DFT results

Ge3Mo4Se11 in P3 by r2SCAN+D4 => magnetic moment 0.00 μB/atom
BaAg2Bi2 in P4/nmm by r2SCAN+rVV10 => magnetic moment 0.00 μB/atom
GaIBr2 in C2/m by r2SCAN+D4 => magnetic moment 0.00 μB/atom
NaAuIn2 in Cmcm by DFT-r2SCAN => magnetic moment 0.00 μB/atom
ScAl2N3 in Cmc21 by DFT-r2SCAN => magnetic moment 0.00 μB/atom
L-Mg2NF by DFT-r2SCAN => magnetic moment 0.00 μB/atom
TlFeS2 in C2/m by r2SCAN+rVV10 => magnetic moment 0.00 μB/atom
SnW3O9 in Cmcm by DFT-r2SCAN => magnetic moment 0.00 μB/atom
Ba3SnO5 in I4/mcm by HSEsol => magnetic moment 0.00 μB/atom
Li6PbSi in P4/mmm by DFT-r2SCAN => magnetic moment 0.00 μB/atom
paraelectric LiNbO3 in R-3c by DFT-HSE06 => magnetic moment 0.00 μB/atom
TlAgF2 in Pmmn by DFT-r2SCAN => magnetic moment 0.00 μB/atom